When CrRh2Pt [I-4m2] is calculated with r2SCAN, the largest sphere-integrated spin magnetic moment is 2.86 Bohr magnetons. We ran r2SCAN on CaCoN [P42/mmc] and found that its largest sphere-integrated spin magnetic moment is 1.40 Bohr magnetons and its energy change from the most favourable altermagnetic order to the most favourable competing order is -334 meV per magnetic atom. When Ba2Ac2Mn4O11 [Cmmm] is calculated with r²SCAN+U, the largest sphere-integrated spin magnetic moment is 3.33 Bohr magnetons. When MnTiTe3 [R-3] is calculated with r²SCAN+rVV10, the largest sphere-integrated spin magnetic moment is 4.21 Bohr magnetons. When Rb3USe4 [P2/c] is calculated with r²SCAN+rVV10, the largest sphere-integrated spin magnetic moment is 1.35 Bohr magnetons. When KCdCoCl5 [C2/c] is calculated with r²SCAN+U+rVV10, the largest sphere-integrated spin magnetic moment is 2.59 Bohr magnetons. In the lab, MnCO3 (calcite, R-3c) shows an ordered moment of 5 μB (for Mn). When MnCO3 [P2/c] is calculated with r²SCAN+U, the largest sphere-integrated spin magnetic moment is 4.28 Bohr magnetons. We ran r²SCAN+U on CeNiPuO6 [P-31c] and found that its largest sphere-integrated spin magnetic moment is 2.15 Bohr magnetons. When MnIrSb6 [C2/m] is calculated with r²SCAN+rVV10, the largest sphere-integrated spin magnetic moment is 3.27 Bohr magnetons, the splitting between spin-up and spin-down bands averaged over the top 1 eV of filled states is 0.086 eV, the average spin splitting in the lowest 1 eV of unoccupied states is 0.12 eV, the largest transport spin polarization is 13 % and the energy change from the most favourable altermagnetic order to the most favourable competing order is 59 meV per magnetic atom. We ran r²SCAN+U on MgFe2AsO4 [C2/c] and found that its largest sphere-integrated spin magnetic moment is 3.35 Bohr magnetons, its splitting between spin-up and spin-down bands averaged over the top 1 eV of filled states is 0.015 eV, its average spin splitting in the lowest 1 eV of unoccupied states is 0.037 eV and its energy change from the most favourable altermagnetic order to the most favourable competing order is -0.7 meV per magnetic atom. We ran r2SCAN on La4MnOS6 [P63mc] and found that its largest sphere-integrated spin magnetic moment is 4.25 Bohr magnetons, its splitting between spin-up and spin-down bands averaged over the top 1 eV of filled states is 0.011 eV, its average spin splitting in the lowest 1 eV of unoccupied states is 0.003 eV and its energy change from the most favourable altermagnetic order to the most favourable competing order is 0.1 meV per magnetic atom. We ran r²SCAN+U on Mn3F10 [P-1] and found that its largest sphere-integrated spin magnetic moment is 3.30 Bohr magnetons. When Rb2NbNiS4 [Fddd] is calculated with r²SCAN+rVV10, the largest sphere-integrated spin magnetic moment is 0.83 Bohr magnetons. We ran r²SCAN+rVV10 on Bi2CrSe4Cl [C2/m] and found that its largest sphere-integrated spin magnetic moment is 2.95 Bohr magnetons. When ScTi2Sb [Cmcm] is calculated with r2SCAN, the largest sphere-integrated spin magnetic moment is 0.62 Bohr magnetons. We ran r²SCAN+U on MnSc2TiO6 [P21/c] and found that its largest sphere-integrated spin magnetic moment is 4.06 Bohr magnetons and its energy change from the most favourable altermagnetic order to the most favourable competing order is -1.5 meV per magnetic atom.